Calculations on In2HgSe4 [I-4, No. 82] with r²SCAN yield a unit cell volume of 412.2 Å³ and a number of formula units Z of 2.

Calculations on TiWCoAl5 [P4/mmm] with EAM (force field) yield a unit cell volume of 128.7 Å³ and a number of formula units Z of 1.

With r2SCAN+rVV10, we obtain for RuPdSbTe3 [Pca21, No. 29] a unit cell volume (24 atoms) of 547.9 Å³.

Calculations on BaBi4O9 [Cmc21] with r²SCAN yield a unit cell volume (Z = 4) of 887.0 Å³ and a volume per atom of 15.84 Å³.

Calculations on PtTe [P63/mmc, No. 194] with r2SCAN+rVV10 yield a unit cell volume (Z = 2) of 86.48 Å³ and a volume per atom of 21.62 Å³.

With r²SCAN, we obtain for PtZr3Hf3Sb2 [P-62m, No. 189] a unit cell volume (Z = 1) of 193.9 Å³ and a volume per atom of 21.54 Å³.

With GGA-PBEsol, we obtain for AlRu4Ti3 [I4/mmm, No. 139] a unit cell volume of 222.1 Å³ and a number of formula units Z of 2.

With r²SCAN, we obtain for InAgY4 [P4/mmm, No. 123] a unit cell volume (Z = 1) of 169.5 Å³ and a volume per atom of 28.25 Å³.

Calculations on WTa4N5 [P-6m2, No. 187] with LDA yield a unit cell volume (10 atoms) of 103.9 Å³.

Calculations on In4AuMg5 [P4/mmm, No. 123] with r²SCAN yield a unit cell volume (Z = 1) of 217.4 Å³.

Calculations on Mo3Zr3Ge2Si [P-62m, No. 189] with r²SCAN yield a unit cell volume (Z = 1) of 154.7 Å³.

With GGA-PBEsol, we obtain for Zn2PtBa [R-3m, No. 166] a unit cell volume (hexagonal axes) of 276.8 Å³ and a number of formula units Z of 3.

Calculations on GaAlAs2 [P3m1] with PET-OMat-S (machine-learned potential) yield a unit cell volume of 284.1 Å³, a number of atoms in the cell of 12 and a volume per atom of 23.68 Å³.

With r2SCAN+rVV10, we obtain for BaGa2I8 [C2/m] a unit cell volume (Z = 2) of 957.7 Å³ and a volume per atom of 43.53 Å³.

With r²SCAN, we obtain for pyrochlore Ce2La2O7 a unit cell volume (88 atoms) of 1400 Å³ and a volume per atom of 15.91 Å³.

Calculations on Al2PtBa [R3m, No. 160] with PET-OMat-S (machine-learned potential) yield a unit cell volume (hexagonal axes, Z = 3) of 310.1 Å³.

With BEEF-vdW, we obtain for In4Te3 [Pnnm, No. 58] a unit cell volume of 992.3 Å³ and a number of atoms in the cell of 28.

With r2SCAN+D4, we obtain for Zn2CdRb2S4 [C2/m, No. 12] a unit cell volume (18 atoms) of 433.3 Å³.

With r²SCAN, we obtain for Ca2NaN [P-3m1, No. 164] a unit cell volume of 213.1 Å³ and a number of formula units Z of 2.

Calculations on Al5V2Zr [I4/mmm, No. 139] with r²SCAN yield a unit cell volume (Z = 2) of 251.4 Å³.

Calculations on ZnB2ZrO6 [R-3] with MACE-MPA-0 (machine-learned potential) yield a unit cell volume (hexagonal axes) of 310.5 Å³ and a number of formula units Z of 3.

With HSE, we obtain for ZnNiTe3O8 [C2] a unit cell volume (Z = 4) of 761.3 Å³.

Calculations on NbC [P63/mmc, No. 194] with GGA-PBE yield a unit cell volume (4 atoms) of 47.51 Å³ and a volume per atom of 11.88 Å³.

With rev-vdW-DF2, we obtain for C3Te2 [Cmce] a unit cell volume of 494.2 Å³ and a number of atoms in the cell of 20.